Within PBE, CaSeO<sub>3</sub> (Pnma) is found to have a cell volume (Z = 4) of 299.6 Å³ and a volume per atom of 14.98 Å³.